{"compound": "AlSb", "space_group": "#55", "method": "r²SCAN+rVV10", "density [g/cm3]": 4.15, "energy relative to competing phases [meV atom⁻¹]": 48, "cohesive energy per atom [eV per atom]": 3.46, "experimental value": "AlSb (F-43m): density = 4.26 g/cm³ (300 K), cohesive energy = 3.6 eV per atom (enthalpy of atomisation)"}
{"compound": "RbNaTa2O6", "space_group": "#225", "method": "HSE06", "density [g/cm3]": 7.425, "mean nearest-neighbour (NN) spacing [Å]": 2.158, "unit cell dimension a [Å]": 7.972, "mean bond length between the Rb site and its 12 nearest neighbours [Å]": 2.819}
{"compound": "La8MgGa2", "space_group": "#71", "method": "r2SCAN", "density [g/cm3]": 6.09}
{"compound": "AgZn5", "space_group": "I4/mcm", "method": "r2SCAN", "density [g/cm3]": 7.428, "mean nearest-neighbour (NN) spacing [Å]": 2.572, "unit cell dimension a [Å]": 6.219, "unit-cell edge length c [Å]": 10.05, "mean first-shell distance ⟨R⟩ for the Zn site [Å]": 2.757}
{"compound": "BaOsO3", "space_group": "#194", "method": "r2SCAN", "density [g/cm3]": 9.11, "energy relative to competing phases [meV atom⁻¹]": 50, "cohesive energy per atom [eV per atom]": 5.68, "density of states at the Fermi level [per eV per atom]": 0.22}
{"compound": "Ni3BiN", "space_group": "#63", "method": "r²SCAN+rVV10", "density [g/cm3]": 10.02, "energy relative to competing phases [meV atom⁻¹]": 181, "cohesive energy per atom [eV per atom]": 4.24, "density of states at the Fermi level [per eV per atom]": 0.52}
{"compound": "Tm3S4", "space_group": "#139", "method": "r²SCAN+rVV10", "density [g/cm3]": 6.83, "density of states at the Fermi level [per eV per atom]": 0.211}
{"compound": "PuFe2Si2", "space_group": "C2/m", "method": "r2SCAN", "density [g/cm3]": 8.68}